DFT results

| compound | symmetry | theory | result |
|---|---|---|---|
| In₄GaAs₄Sb | No. 160 | r2SCAN+D4 | unit-cell volume (hexagonal axes) 847.8 Å³; number of atoms in the cell 30; volume per atom 28.26 Å³ |
| Ag₂TeI₄ | No. 87 | r2SCAN+D3(BJ)-ATM | unit-cell volume (Z = 2) 500.0 Å³ |
| TaMoN₂ | No. 164 | MACE-MPA-0 (machine-learned potential) | cell volume (4 atoms) 42.09 Å³ |
| CdTa₂Mo | No. 123 | LAK | unit cell volume 75.42 Å³; number of atoms in the cell 4; volume per atom 18.85 Å³ |
| K₂Pt₂Ge | No. 71 | r²SCAN | unit cell volume 242.8 Å³; number of atoms in the cell 10; volume per atom 24.28 Å³ |
| EuBeSbO5 | C2/c | r²SCAN | cell volume V (Z = 4) 371.5 Å³; volume per atom 11.61 Å³ |
| Mo₄GeC₂As | No. 187 | r²SCAN | volume of the unit cell (Z = 1) 106.8 Å³; volume per atom 13.35 Å³ |
| ScInSn | No. 63 | r2SCAN+rVV10 | volume of the unit cell 274.3 Å³; number of formula units Z 4; volume per atom 22.86 Å³ |